{"formula": "Sc2ZrAlC", "sg": "P4/mmm", "xc": "r²SCAN", "E_f [eV per atom]": -0.7}